Calculated properties

ScInN2 (P-4m2) by LDA -> highest Γ-point phonon frequency of the simulation cell 636.7 cm⁻¹
Hf3TaN (Pm-3m), (111) slab, N termination above Hf3Ta and, on the other side, Hf3Ta termination above N by r2SCAN -> avg. surface energy γs 2.52 J m-2, mean direction-averaged surface stress (tensile positive) 0.9 N/m
K2Ca3Si3O10 (C2/c) by r2SCAN -> elastic constant C46 -12.2 GPa
Sc6MgHf2 (P-6m2) by r2SCAN -> volume 24 A^3/atom
HfZrMoPt (F-43m) by r2SCAN -> volume 18 A^3/atom
BiRhO3 (Pnma) by r2SCAN -> energy separation to the next conduction band at the CBM 0.24 eV, minimum VB1–VB2 splitting over states near the VBM 0.00 eV, lowest hole effective mass in any crystal direction 1.53 m_0, hole effective mass in the heaviest direction 1.95 m_0, depth of the highest opposite-spin valence state below the valence band maximum 0.00 eV, energy separation between the highest and second-highest valence bands at the VBM k-point 0.28 eV
TlInS (Cmcm), -0.8% biaxial strain parallel to (001) by LDA -> density of states within about 0.2 eV of the Fermi energy 0.199 states/eV per atom, E_strained − E_unstrained 1.104 meV/atom, half-trace of the in-plane stress tensor (compression negative) -0.875 GPa
Y2NiZn3 (Pmm2) by r2SCAN -> nearest-neighbour bond length d(Ni–Zn) 2.46 angstrom, shortest Zn–Zn bond length 2.49 angstrom, nearest-neighbour bond length d(Y–Ni) 2.93 angstrom, nearest-neighbour bond length d(Y–Zn) 2.96 angstrom
Fe6GeSi (P4/mmm) by r2SCAN -> maximum phonon frequency 353 cm⁻¹, arithmetic mean of the phonon frequencies 217 cm⁻¹, Debye temperature θD from the average phonon frequency 417 K, widest gap in the phonon density of states 0 cm⁻¹, zero-point energy (ZPE) 40.4 meV/atom, mass-specific isochoric heat capacity at 298 K 0.415 J/(g K)
CrZnAl2 (I-4m2) by r2SCAN -> ħω_p 4.77 eV, √⟨v_F²⟩ 5.59 ×10⁵ m/s, ρλ 13.0 ×10⁻¹⁶ Ω m², lowest Drude plasma frequency 3.12 eV, max. plasma freq. 5.41 eV, resistivity scaling figure of merit ρλ for the best axis 10.3 ×10⁻¹⁶ Ω m²
K3FeAs2 (Ibam) by r2SCAN+rVV10 -> nearest-neighbour bond length d(Fe–As) 2.48 angstrom, shortest K–K bond length 3.17 angstrom, nearest-neighbour bond length d(K–As) 3.24 angstrom
Li4Ni3Pd3Nb2O16 (P1), double counting: following, bands: r2scan, kelvin: 600 by r2SCAN+DMFT at 600 K, paramagnetic -> DMFT band gap in the paramagnetic phase 1.8 eV, maximum persistent local magnetic moment along one axis in the paramagnetic state (DMFT) 1.86 Bohr magnetons, largest instantaneous local magnetic moment along one axis from DMFT 1.90 Bohr magnetons
orthorhombic Nb3B4(001)/monoclinic HfZrO4(001) [ferroelectric hafnia (100)] by r2SCAN+rVV10 -> shortest nearest-neighbor distance across the interface 2.02 angstrom, interfacial dipole -0.31 eV
Sr2InAlS5 (Cmc21), hole transport by r2SCAN+SOC -> thermopower S with 1e+18 carriers/cm³ at room temperature 616 μV K⁻¹, thermopower S with 1e+19 carriers/cm³ at room temperature 419 μV K⁻¹, thermopower S with 1e+20 carriers/cm³ at room temperature 236 μV K⁻¹, thermopower S with 1e+21 carriers/cm³ at room temperature 110 μV K⁻¹
K2NaNpF6 (P21/c) by r2SCAN+U -> volume 17 A^3/atom
PdV2Te6, 2D slab by r2SCAN -> E_vac − EF 5.0 eV